Computed values

[DFT-HSE06] Pr2TiO5(001) surface in Pnma, orthorhombic, outermost layer O, subsurface Pr, from the bulk band edges (remark: 4f levels left out): conduction band minimum below the vacuum level = 1.03 eV
[DFT-PBEsol] Hg3BeTe4 in R3m, rhombohedral: C44 = 15.10 GPa, ν (Hill average) = 0.342, vL (polycrystal) = 2.973 km s⁻¹, speed of sound (shear waves, polycrystal) = 1.456 km s⁻¹, ΘD (elastic) = 154.3 K
[v2-sregTM] Ca4Ga2Al(10-11) surface in R-3m, rhombohedral, 13.1 Å slab: work function Φ = 3.02 eV
[r²SCAN with HSE06 band edges] RuGa2 in Fddd, orthorhombic, Sn substitutional on Ga: E(+/0) - E_VBM = 0.58 eV, E_CBM - E(+/0) = 0.01 eV
[r²SCAN+D3(BJ)] C4H5BrN2O in P-1, -1% biaxial strain in the (001) plane: hole effective mass mh* harmonically averaged over directions = 3.183 m₀, energy difference ΔE with respect to the unstrained lattice = 0.120 meV per atom, average in-plane normal stress (+ tensile, − compressive) = -0.189 GPa
[DFT-r2SCAN] ordered In0.8Al0.2P0.2Sb0.8 in R3m, rhombohedral: bulk modulus B = 48 GPa
[DFT-r2SCAN] Fe2PtNi9 in P4/mmm, tetragonal: theoretical band gap Eg = 0.00 eV
[DFT-r2SCAN] CrTi3Te6 in R-3, rhombohedral: ⟨q_Bader⟩(Cr) = 0.95 e, ⟨q_Bader⟩(Ti) = 1.44 e, ⟨q_Bader⟩(Te) = -0.88 e